Compound; Space group; Case; Theory; Remark; Result
YZnGa; Imm2; -; DFT-LDA; -; average DOS within approximately ±0.2 eV of the Fermi level 0.601 states/eV per atom
Ag₃Au; I4/mmm; biaxially strained by -1% in the (001) plane; DFT-LDA; -; "average DOS within approximately ±0.2 eV of the Fermi level 0.266 states/eV per atom; average electron speed at the Fermi level 12.73 10⁵ m/s"
Sc3Ag2Zn; P4/mmm; -; DFT (PBEsol); -; "average DOS within approximately ±0.2 eV of the Fermi level 0.856 states/eV per atom; Hill shear modulus 38.44 GPa; E_VRH 100.8 GPa; elastic constant C11 119.2 GPa; elastic constant C12 72.64 GPa; elastic constant C13 75.28 GPa"
hexagonal close-packed aluminium; -; -; OFR2; -; "average DOS within approximately ±0.2 eV of the Fermi level 0.406 states/eV per atom; average electron speed at the Fermi level 14.73 10⁵ m/s; energy per atom referenced to the Pm3̄n structure -55.34 meV per atom"
Ti₄N₃; I4/mmm; -; DFT (PBEsol); -; average DOS within approximately ±0.2 eV of the Fermi level 0.533 states/eV per atom
MgHfZrAg; P4mm; (110) surface, 11.1 Å film; mTASK; -; average DOS within approximately ±0.2 eV of the Fermi level 0.649 states/eV per atom
TiTa₂O₆ (001); P4₂/mnm; film thickness 17.8 Å; HSE06 hybrid DFT; -; "average DOS within approximately ±0.2 eV of the Fermi level 0.119 states/eV per atom; spin polarization around the Fermi energy 99.65 %; maximum spin magnetic moment on a single atom 0.800 μ_B"
rock-salt ZnTe; Fm-3m; -; r2SCAN meta-GGA; -; "average DOS within approximately ±0.2 eV of the Fermi level 0.470 states/eV per atom; average electron speed at the Fermi level 6.049 10⁵ m/s; energy per atom referenced to the P63/mmc structure 115.3 meV per atom"
AlCoFe₂Sc₂; C2/m; biaxially strained by +2% in the (100) plane; DFT (PBEsol); -; "average DOS within approximately ±0.2 eV of the Fermi level 0.799 states/eV per atom; spin polarization around the Fermi energy -13.62 %; maximum spin magnetic moment on a single atom 1.639 μ_B; energy relative to the unstrained structure 5.900 meV per atom; mean in-plane normal stress in the tension-positive convention 3.220 GPa"
AsSb; Fm-3m; -; rev-vdW-DF2; doubtful: the k-mesh, or the interpolation on it, may be too coarse; "average DOS within approximately ±0.2 eV of the Fermi level 0.290 states/eV per atom; average electron speed at the Fermi level 7.021 10⁵ m/s"
ZrScN₂ (112̄0); R3̄m; film thickness 4.8 Å; HSE12s; -; average DOS within approximately ±0.2 eV of the Fermi level 0.405 states/eV per atom
Co₄AgNb; F4̄3m; -; HSE06 hybrid DFT; -; "average DOS within approximately ±0.2 eV of the Fermi level 0.604 states/eV per atom; spin polarization around the Fermi energy -51.82 %; maximum spin magnetic moment on a single atom 2.025 μ_B"
SnRuSe; -; (010)-oriented film, ~9 Å thick, indexed on the ordered crystal's axes, outermost Se replaced by Te; MS1; -; average DOS within approximately ±0.2 eV of the Fermi level 0.599 states/eV per atom
Ti2WAl3; Cmmm; -; AM05; doubtful: the average over energy may be far from the value at the Fermi level itself, and can even change the other way; average DOS within approximately ±0.2 eV of the Fermi level 0.639 states/eV per atom
2H-tantalum(IV) sulfide; P6₃/mmc; +3% strain along the [11̄00] axis, no transverse cell relaxation; HSEsol+SOC; -; average DOS within approximately ±0.2 eV of the Fermi level 0.528 states/eV per atom
Bi₂Ti₃; R3̄m; -; r2SCAN meta-GGA; -; average DOS within approximately ±0.2 eV of the Fermi level 0.689 states/eV per atom
GaNi₂Zr₂; Cmmm; fixed Ti₂Ni₂Ga cell; DFT-LDA; -; average DOS within approximately ±0.2 eV of the Fermi level 0.684 states/eV per atom
dimanganese boride (Mn₂B); Fddd; (010) surface, film thickness 7.1 Å; DFT-LDA; doubtful: the cells may be in different spin or electronic states, so their differences needn't come from the stated change; average DOS within approximately ±0.2 eV of the Fermi level 1.015 states/eV per atom
Hf₃SSe₃Te₂; Cm; -; DFT (PBEsol); -; average DOS within approximately ±0.2 eV of the Fermi level 0.104 states/eV per atom
CuNiTi; Cmcm; fixed TiRhCu cell; DFT (PBEsol); -; average DOS within approximately ±0.2 eV of the Fermi level 0.900 states/eV per atom
Ti3NbMoAl3; P4mm; -; optB86b-vdW; -; average DOS within approximately ±0.2 eV of the Fermi level 1.169 states/eV per atom
Sn₂NbSe₆; C2/m; -; TM; -; average DOS within approximately ±0.2 eV of the Fermi level 0.227 states/eV per atom
IrSi2; Fm-3m; -; DFT (PBEsol); -; "average DOS within approximately ±0.2 eV of the Fermi level 0.316 states/eV per atom; average electron speed at the Fermi level 8.450 10⁵ m/s; Hill shear modulus 24.32 GPa; E_VRH 70.05 GPa; elastic constant C11 214.0 GPa; elastic constant C12 186.5 GPa"
Co₄Fe (0001); R3̄m; film thickness 4.0 Å; optB88-vdW; -; "average DOS within approximately ±0.2 eV of the Fermi level 1.397 states/eV per atom; spin polarization around the Fermi energy -77.72 %; maximum spin magnetic moment on a single atom 2.726 μ_B"
Ru₂LaGe₂; I4/mmm; -; HSE06 hybrid DFT; -; average DOS within approximately ±0.2 eV of the Fermi level 0.307 states/eV per atom
ordered In₀.₅Al₀.₅Ag₃; P6̄m2; -; r2SCAN+D3(BJ); -; average DOS within approximately ±0.2 eV of the Fermi level 0.291 states/eV per atom
OsBaO₃; Pm3̄m; under 12 GPa; r2SCAN+SOC; -; average DOS within approximately ±0.2 eV of the Fermi level 0.603 states/eV per atom
Fe₃VTa₂; R3̄m; parallel spin alignment; r2SCAN meta-GGA; -; "average DOS within approximately ±0.2 eV of the Fermi level 0.730 states/eV per atom; spin polarization around the Fermi energy 19.92 %; maximum spin magnetic moment on a single atom 2.282 μ_B"
Ta₂Cr₂C₃; C2/m; +3% biaxial strain in (010), no Poisson relaxation; DFT-LDA; -; average DOS within approximately ±0.2 eV of the Fermi level 0.516 states/eV per atom
Li₇Pt; Fm3̄m; biaxially strained by +2% in the (001) plane; MS-B86bl; doubtful: the k-mesh, or the interpolation on it, may be too coarse; average DOS within approximately ±0.2 eV of the Fermi level 0.354 states/eV per atom
ordered Ba₀.₅Ca₀.₅; Fd3̄m; fixed BaSr cell; r2SCAN-L; -; average DOS within approximately ±0.2 eV of the Fermi level 1.464 states/eV per atom
Sc4SiTe3; I4/mmm; (100) surface, 8.5 Å film; DFT (PBEsol); -; average DOS within approximately ±0.2 eV of the Fermi level 0.464 states/eV per atom